DFT results

cubic SrTiO$_{3}$ in Pm-3m, No. 221 / r²SCAN+U+rVV10 / density 5.13 g/cm³ / ΔE vs. competing phases -53 meV/atom; vs lab value: density 5.13 g/cm³ (synthetic)
HgZn$_{5}$S$_{4}$Te$_{2}$ in R3, No. 146 / r²SCAN-L / computed bandgap energy 0.80 eV